Computed values

MACE-MPA-0 (machine-learned potential) predicts that Ti4CN3 (P2/m) has an enthalpy of formation of -1.50 eV atom⁻¹.